Computed values

We ran r2SCAN on BaLaAg2 (space group P21/m) and found that its calculated band gap E$_g$ is 0.00 eV. We ran HSE06 on AgMgF$_5$ (space group P$\bar{1}$, triclinic) and found that its calculated band gap E$_g$ is 3.14 eV.